Formula, Symmetry, System, Functional, Remark, Result
B2F4, P21/c, -, r²SCAN+rVV10, -, B-site Vzz 3.49 ×10²¹ V/m²; (Vxx − Vyy)/Vzz at the B site 0.60; absolute value of eQV_zz/h at the boron nucleus 3.43 MHz; highest B NQR frequency 1.81 MHz
tetragonal Zr4MoIn3, P4/mmm, -, r²SCAN, -, elastic constant C11 149 GPa; elastic constant C12 91.1 GPa; elastic constant C13 92.1 GPa; elastic constant C33 114 GPa; elastic constant C44 59.3 GPa; elastic constant C66 29.1 GPa
monoclinic CoNi2Se4, C2/m, "(010) slab, 3.6 Å thick layer", MACE-MPA-0 (machine-learned potential), -, γ_surf 0.36 J/m2
orthorhombic AgBF4 (silver tetrafluoroborate), Pnma, -, r²SCAN, -, 4d orbital population per Ag atom (occupied states) 10; barycentre of the filled part of the Ag 4d band referenced to the valence band edge Ev -0.36 eV; 2p orbital population per B atom (occupied states) 0.8; barycentre of the filled part of the B 2p band referenced to the valence band edge Ev -6.62 eV; 2p orbital population per F atom (occupied states) 5.5; barycentre of the filled part of the F 2p band referenced to the valence band edge Ev -4.44 eV
"amorphous lanthanum silicon scandium oxynitride (Si/(La+Si+Sc) = 0.36, Sc/(La+Si+Sc) = 0.27, N/(N+O) = 0.31)", -, -, r²SCAN, a learned potential made the glass, energy of formation -2.810 eV per atom
monoclinic LaCdB5O10, P21/c, -, r²SCAN, -, K/μ 2.33; compressional wave velocity 7.12 km/s; transverse wave speed cT 3.72 km/s; average acoustic velocity 4.16 km/s; characteristic Debye temperature Θ 578 K; amorphous limit of the lattice thermal conductivity 1.8 W/mK
trigonal YAlTeO6, P-31c, Mg-for-Y substitution, r²SCAN with HSE06 band edges, further charges may be stable, (0/-) acceptor level above the valence band 1.50 eV; (0/-) acceptor level below the conduction band 4.14 eV
ScSb5Se6Te3, Cm, "sheet, 1 layer", rVV10, -, cleavage energy Ecl 0.43 J/m2
tetragonal Ir2ZnSi, P4/mmm, -, r²SCAN, -, reflectance at 450 nm 42 %; reflectance at 550 nm 47 %; reflectance at 633 nm 46 %; reflectance at 650 nm 46 %
tetragonal MgZn2F6, P42/mnm, -, r²SCAN, -, elastic constant C11 136 GPa; elastic constant C12 102 GPa; elastic constant C13 86.8 GPa; elastic constant C33 203 GPa; elastic constant C44 43.3 GPa; elastic constant C66 90.0 GPa
Fm-3m TaN(100) on I41/amd ScVO4(110), -, -, r²SCAN+rVV10 with HSE06 band edges, this method failed a lab check: a barrier's change between two metals on one substrate, n-type Schottky barrier height 0.414 eV; p-type Schottky barrier height 3.73 eV
orthorhombic TlCaCl3 (thallium calcium chloride), Cmcm, -, r²SCAN+rVV10, -, cell volume per atom 27.6 Å^3/atom